Computed values

| compound | symmetry | theory | result |
|---|---|---|---|
| MoSSe | P3m1 | PET-OMat-S+D3(BJ) (machine-learned potential) | unit cell volume 222.5 Å³; number of formula units Z 4 |
| CaC2-type LuC2 | I4/mmm | revPBE | unit cell volume (6 atoms) 78.72 Å³ |
| ZrOsGe | #189 | DFT-r2SCAN | unit cell volume 149.6 Å³; number of formula units Z 3 |
| Ni4SnSb12 | #204 | DFT-r2SCAN | unit cell volume 791.9 Å³; number of formula units Z 2 |
| La2ZnHfO6 | #225 | MACE-MPA-0 (machine-learned potential) | unit cell volume 533.8 Å³; number of atoms in the cell 40; volume per atom 13.35 Å³ |
| V2Pd3 | #139 | DFT-PBEsol | unit cell volume 137.9 Å³; number of atoms in the cell 10; volume per atom 13.79 Å³ |
| NbWTe4 | Cm | DFT (LDA) | unit cell volume (12 atoms) 299.2 Å³ |
| CoPtAuAgSn4 | #8 | DFT-r2SCAN | unit cell volume 328.3 Å³; number of atoms in the cell 16; volume per atom 20.52 Å³ |
| InGaAl2O6 | #146 | DFT-PBEsol | unit cell volume (hexagonal axes) 309.9 Å³; number of formula units Z 3 |
| Ca2Pd3In | #166 | MACE-MPA-0 (machine-learned potential) | unit cell volume (hexagonal axes, Z = 3) 374.8 Å³ |
| LaNi2Ge2 | #139 | DFT-r2SCAN | unit cell volume (Z = 2) 173.2 Å³ |
| In2Ni | #140 | MACE-MPA-0 (machine-learned potential) | unit cell volume 226.7 Å³; number of atoms in the cell 12 |
| Ni2Zn | P-3m1 | DFT-r2SCAN | unit cell volume (Z = 2) 66.90 Å³ |
| Ge2SiN4 | #9 | PET-OMat-S (machine-learned potential) | unit cell volume (Z = 4) 307.7 Å³ |
| LaGa2 | #191 | AM05 | unit cell volume (3 atoms) 69.23 Å³ |
| rock-salt RbF | Fm-3m | DFT-PBE | unit cell volume 189.6 Å³; number of formula units Z 4 |